Computed values

## orthorhombic NaIn(TeO3)2 in Pbca
r2SCAN+D4 results
unit cell volume: 1192 Å³
number of atoms in the cell: 80

## gamma-TiAl in P4/mmm
DFT (LDA) results
unit cell volume (Z = 1): 30.40 Å³
volume per atom: 15.20 Å³

## rhombohedral Hg4ZnSSe4 in R3m
Stillinger-Weber (force field) results
unit cell volume (hexagonal axes): 789.8 Å³
number of formula units Z: 3

## trigonal CdZnSe2 in P3m1
rSCAN results
unit cell volume: 102.4 Å³
number of formula units Z: 1

## CdGeP2 in P-4m2
DFT (r2SCAN) results
unit cell volume (Z = 1): 89.96 Å³

## orthorhombic Cu2NpRuO8 in Cmmm
r2SCAN+U results
unit cell volume (24 atoms): 268.1 Å³

## orthorhombic KCuPdO2 in Imma
DFT (r2SCAN) results
unit cell volume (Z = 4): 335.4 Å³

## cubic Co7NiSi16 in Fm-3m
DFT (r2SCAN) results
unit cell volume: 1204 Å³
number of formula units Z: 4

## monoclinic Mg2La2Ag2SiGe3 in C2
HISS+SOC results
unit cell volume: 422.8 Å³
number of formula units Z: 2

## orthorhombic Sr3Sn2O7 in Cmc2_1
DFT (r2SCAN) results
unit cell volume: 682.1 Å³
number of formula units Z: 4

## rhombohedral LuAsO3 in R3m
DFT-PBEsol results
unit cell volume (hexagonal axes): 246.0 Å³
number of atoms in the cell: 15

## trigonal LaYCCl2 in P3m1
HSE06+D3 results
unit cell volume (5 atoms): 114.5 Å³

## Zn5S2Se3 in R-3m
DFT (r2SCAN) results
unit cell volume (hexagonal axes, 30 atoms): 532.1 Å³
volume per atom: 17.74 Å³

## Ga2TeSe in R3m
PBE+D3(BJ) results
unit cell volume (hexagonal axes, 12 atoms): 325.9 Å³
volume per atom: 27.16 Å³

## cubic CdRh2 in Fd-3m
DFT-PBEsol results
unit cell volume: 381.9 Å³
number of atoms in the cell: 24

## orthorhombic NdLuSc2O6 in Pmn2_1
DFT (r2SCAN) results
unit cell volume (Z = 2): 249.0 Å³

## monoclinic Tl2Bi2TeSe3 in Cm
PET-OMAD-S (machine-learned potential) results
unit cell volume (16 atoms): 477.3 Å³
volume per atom: 29.83 Å³

## trigonal FrLiMg2Bi2 in P-3m1
DFT (r2SCAN) results
unit cell volume (Z = 1): 199.9 Å³
volume per atom: 33.32 Å³

## orthorhombic Nb6I13F in Cmc2_1
r2SCAN+rVV10 results
unit cell volume (Z = 4): 2757 Å³

## orthorhombic TiTaMo5 in Fmm2
MACE-MPA-0 (machine-learned potential) results
unit cell volume: 451.8 Å³
number of atoms in the cell: 28
volume per atom: 16.14 Å³

## hexagonal Sc3In
AM05 results
unit cell volume: 179.4 Å³
number of formula units Z: 2
volume per atom: 22.43 Å³

## orthorhombic InAl2SbAs2 in Imm2
DFT (r2SCAN) results
unit cell volume: 320.0 Å³
number of formula units Z: 2
volume per atom: 26.66 Å³

## Pd5Ni3Cu2C2 in F-43m
DFT-PBE results
unit cell volume: 1160 Å³
number of atoms in the cell: 96
volume per atom: 12.08 Å³

## tetragonal La4ZrSnSb4 in I4/m
DFT (r2SCAN) results
unit cell volume (Z = 2): 658.6 Å³